CdZn4Te4S in Imm2; r2SCAN+rVV10; magnetic moment: 0.00 μB/formula unit
TaWCo4Al2 in P4/mmm; PBEsol+SOC (remark: another spin order may be lower); total magnetic moment: 3.91 μB/formula unit
LiCr(CO3)2 in R-3, no. 148; r2SCAN meta-GGA (remark: the magnetic order is undecided); net magnetic moment: 3.0 μB per formula unit
SrGeO3 in Pm-3m, no. 221; r2SCAN meta-GGA; magnetic moment: 0.00 μB/formula unit